| Crystal | Symmetry | System | Functional | Remark | Result | lab value |
|---|---|---|---|---|---|---|
| monoclinic ScBiSe3 | P2_1/m | (010) facet, 3.9 Å slab | WC | - | surface ionization potential 5.68 eV | - |
| monoclinic La2CoPdO6 | P2_1/c | - | r²SCAN+U | - | net magnetization 0.00 μ_B/atom | - |
| Y2IrPd3Ge4 | P4mm | - | DFT (r2SCAN) | - | mean Bader effective charge QB of Y 1.80 e; mean Bader effective charge QB of Ir -1.46 e; mean Bader effective charge QB of Pd -0.77 e; mean Bader effective charge QB of Ge 0.05 e | - |
| NaCa2C3H | P4/mbm | - | DFT (r2SCAN) | - | conduction-band effective mass 0.94 m0 | - |
| Fe8Pt | I4/mmm | - | DFT (r2SCAN) | - | Fe-site μ_spin magnitude (incl. SOC) 2.90 Bohr magnetons; Pt-site μ_spin magnitude (incl. SOC) 0.56 Bohr magnetons; total spin mag. moment incl. SO coupling 22.67 μB per formula unit | - |
| rhombohedral Ca2CoWO6 | R3 | - | r²SCAN+U shifted to the HSE06 gap | - | long-wavelength refractive index 2.15; electronic dielectric constant 4.62; n(589 nm) 2.23; long-wavelength birefringence 0.031; birefringence at 589 nm 0.034; Vd 19 | - |
| orthorhombic La2NBr2F | Ibam | - | hybrid DFT (HSE06) | - | computed min. direct gap 3.65 eV | - |
| Ti6C4As | Cmcm | - | DFT (r2SCAN) | - | shortest Ti–C bond length 2.05 Å; shortest Ti–As bond length 2.51 Å | - |
| tetragonal U2Ir2Sn | P4/mbm | - | DFT (r2SCAN) | - | Sn 5s orbital occupancy per atom 1.3; occupied Sn 5s band center relative to the Fermi level -7.71 eV; Sn 5p orbital occupancy per atom 2.4; occupied Sn 5p band center relative to the Fermi level -3.13 eV | - |
| Cr7OsN16 | Pm | - | hybrid DFT (HSE06) | - | computed band gap Eg 0.00 eV | - |
| rhombohedral Y3ScO6 | R-3 | Ge_Sc defect (site 1 of 2), 1 in every 4 substituted | hybrid DFT (HSE06) | - | computed maximum bandgap in the neighbourhood of the Fermi energy 4.006 eV; computed highest occupied to lowest unoccupied eigenvalue gap 1.116 eV; cell spin magnetic moment 1 Bohr magnetons; largest atomic spin magnetic moment 0.293 Bohr magnetons | - |
| orthorhombic Li2Ca3N6 | Pmma | - | DFT (r2SCAN) | - | ε2^inter(0.5 eV) 35; ε2^inter(0.75 eV) 16; ε2^inter(1 eV) 15; ε2^inter(1.25 eV) 15; ε2^inter(1.5 eV) 14; ε2^inter(2 eV) 5.2 | - |
| hexagonal YNi2Zn3 | P6/mmm | - | DFT (r2SCAN) | - | computed band gap Eg 0.00 eV | - |
| hexagonal LiPd6Si4 | P-6m2 | - | DFT (r2SCAN) | - | intraband plasma frequency 3.50 eV; root-mean-square Fermi velocity 5.52 ×10⁵ m/s; figure of merit ρ0λ 24.1 ×10⁻¹⁶ Ω m²; ωp,min 3.24 eV; highest plasma frequency ωp in any direction 3.96 eV; figure of merit ρλ along the optimal transport axis 18.9 ×10⁻¹⁶ Ω m² | - |
| tetragonal Ti5Co4Al | P4/mmm | - | DFT (PBEsol) | doubtful | DOS near EF (about ±0.2 eV) 1.022 states/eV per atom; DOS spin polarization near EF 11.80 % | - |
| monoclinic MgSbS2Cl | C2/m | - | r²SCAN+rVV10 | - | size of the Cl NMR quadrupolar coupling CQ 8.87 MHz; highest-frequency Cl NQR line 4.79 MHz | - |
| TlAg3TiTe4 | P-43m | - | r²SCAN shifted to the HSE06 gap + SOC | - | direct contribution to the absorption coefficient at 589 nm 1.4 per μm; limiting efficiency of a 0.5-micrometre-thick solar cell based on the direct absorption spectrum 16.1 % | - |
| tetragonal LaCoAs | I4_1md | - | HISS | - | volume per atom 20.1 Å3/atom | - |
| VMo2O6 | P42/mnm | - | r²SCAN+U | - | net magnetization 0.56 μ_B/atom | - |
| tetragonal sodium metaborate | I-42d | - | SCAN+rVV10 | doubtful | hole conductivity effective mass (directional harmonic mean) 1.685 m0 | - |
| orthorhombic Na2GeS3 | Cmc2_1 | - | DFT (r2SCAN) | - | formation energy -0.98 eV/atom | - |
| trigonal Al6NP4As | P3m1 | - | PET-OMAD-S (machine-learned potential) | - | volume per atom 19.1 Å3/atom | - |
| tetragonal CaAg3Zn | I4mm | - | DFT (r2SCAN) | - | shear modulus μ 12.3 GPa; Young's modulus E 34.6 GPa; Poisson's ratio ν 0.41; mass per unit volume 6.85 g/cc; bulk modulus (K) 63.1 GPa; AU 6.2 | - |
| Al2Si4O10(O2) | P-1 | - | r²SCAN+rVV10 | - | largest principal value of the r2SCAN BTE lattice thermal conductivity tensor at 300 K 30.81 W/m-K | - |
| cubic Ba2NiIrO6 | Fm-3m | - | r²SCAN+U | - | Ni-site μ_spin magnitude (incl. SOC) 1.72 Bohr magnetons; Ir-site μ_spin magnitude (incl. SOC) 1.05 Bohr magnetons; O-site μ_spin magnitude (incl. SOC) 0.19 Bohr magnetons | - |
| hexagonal Zr5Sb3 | P6_3/mcm | - | DFT (r2SCAN) | - | magnetic ordering (Curie) temperature 84 K; molecular-field ordering temperature 118 K; Weiss temperature 118 K; spin wave (SW) bandwidth WSW 191 meV | - |
| orthorhombic InRhO3 | Pnma | electrons | HSE06 + SOC | - | thermopower S with 1e+18 carriers/cm³ at 600 K -480 μV/K; thermopower S with 1e+19 carriers/cm³ at 600 K -288 μV/K; thermopower S with 1e+20 carriers/cm³ at 600 K -138 μV/K; thermopower S with 1e+21 carriers/cm³ at 600 K -103 μV/K | - |
| scheelite-type calcium molybdenum oxide | I4_1/a | - | DFT-LDA | - | unit-cell parameter a 5.134 Å; c-axis length 11.066 Å | a = 5.226, c = 11.43 Å (scheelite, 298 K, X-ray diffraction) |
| Na2Li2ZrO4 | C2/m | - | DFT (PBEsol) | - | B0 71 GPa | - |
| tetragonal ZrTa4Ru5 | P4/mmm | - | DFT (r2SCAN) | - | CIELAB lightness 77; a* value 0.00; CIELAB b* (+ yellow, − blue) -3; CIELAB chroma 3 | - |
| monoclinic Ni2Pd5O12 | P2/m | - | r²SCAN+U | - | net magnetization 0.00 μ_B/atom | - |
| trigonal AgNpTiO6 | P-31c | - | r²SCAN shifted to the HSE06 gap | - | computed onset–gap separation (E_onset − E_gap) 0.07 eV; direct absorption edge (α = 10 μm⁻¹) 2.05 eV; direct contribution to the absorption coefficient at 589 nm 14 per μm; limiting efficiency of a 0.5-micrometre-thick solar cell based on the direct absorption spectrum 22.7 % | - |